DFT results

DFT-PBEsol gives Zr2NbCN2 [Pm] a cell volume V (Z = 1) of 75.08 Å³.
r2SCAN+rVV10 gives CsICl [I4/mmm] a cell volume V (12 atoms) of 525.0 Å³.
BEEF-vdW gives Au₂P₂Se₃S [#1] a cell volume V of 205.5 Å³, a number of formula units Z of 1 and a volume per atom of 25.69 Å³.
r2SCAN+rVV10 gives Hf₂PSe₂ [#166] a unit cell volume (hexagonal axes) of 328.4 Å³ and a number of atoms in the cell of 15.